According to r2SCAN, the (110) face of Re2AlGe (No. 99) has a surface energy of 1.75 J/m².
According to r2SCAN shifted to the HSE06 gap, Nb2FeNiSn2 (No. 122) has a calculated optical absorption onset relative to Eg of 0.76 eV, an optical absorption edge at 10 μm⁻¹ (direct transitions only) of 1.62 eV, a direct optical absorption coefficient α at λ = 589 nm of 68 per μm and an ideal PCE at 0.5 μm absorber thickness (direct transitions only) of 11.0 %.
At the r2SCAN+U level, Li2AgCrCl6 (R3) shows a magnetic polarization J of 0.17 T.
At the r2SCAN level, Ti2MnCu (No. 123) shows a 3d-projected local density of states at the Fermi level per eV per titanium atom of 1.13, a 3d-projected local density of states at the Fermi level per eV per manganese atom of 1.28 and a 3d-projected local density of states at the Fermi level per eV per copper atom of 0.21.
According to r2SCAN, SrAg2F8 (I-4) has a heat of formation of -2.05 eV atom⁻¹.
According to r2SCAN+rVV10, La3RuTe2 (No. 139) has an interband ε2 at 0.5 eV of 8.6, an interband ε2 at 0.75 eV of 14, an interband ε2 at 1 eV of 6.2, an interband ε2 at 1.25 eV of 4.4, an interband ε2 at 1.5 eV of 3.8 and an interband ε2 at 2 eV of 4.4.
At the r2SCAN level, Cu2Mn3TiS8 (R-3m) shows a rigidity modulus of 34 GPa and a Young's modulus E of 89 GPa.
According to r2SCAN, Gd6PoO12 (No. 148) has a me* (DOS) of 1.2 m₀, a 300 K effective density of conduction-band states NC of 3.3e+19 cm^-3, a separation between the lowest conduction band and the next one of the same spin of 3.08 eV, a valence-band hole effective mass of 5.5 m₀, a density of states effective mass of holes of 15 m₀ and an effective DOS Nv (T = 300 K) of 1.5e+21 cm^-3.
At the r2SCAN level, hexagonal gadolinium oxide (No. 164) shows a pressure derivative of the band gap of 11.9 meV/GPa, a calculated ∂Eg/∂(ln V) of -1.67 eV, a d ln μ/d ln V of the magnetic moment μ of 0.02 and a modulus of hydrostatic compression of 140 GPa. In experiments on Gd2O3 (cubic C-type, Ia-3), the bulk modulus is 118 GPa (Birch-Murnaghan fit with free pressure derivative 13.9, uncertainty 21 GPa, high-pressure XRD).
At the r2SCAN shifted to the HSE06 gap level, Cu3Zn(OH)6Cl2 (No. 166) shows an optical absorption edge at 1 μm⁻¹ (direct transitions only) of 3.93 eV, a calculated optical absorption onset relative to Eg of 0.01 eV, an optical absorption edge at 10 μm⁻¹ (direct transitions only) of 4.26 eV, a direct optical absorption coefficient α at λ = 589 nm of 0.00 per μm and an ideal PCE at 0.5 μm absorber thickness (direct transitions only) of 0.1 %.
According to r2SCAN, the (103) surface of Pr2BiO2 (I4/mmm) (ending in O over Pr2Bi) has a displacement of surface oxygen atoms away from the middle of the slab of -0.01 Å.
According to r2SCAN, amorphous Si62N38 at 2.332 g/cm³ (remark: a learned potential made the glass) has a DC dielectric constant of 11.505.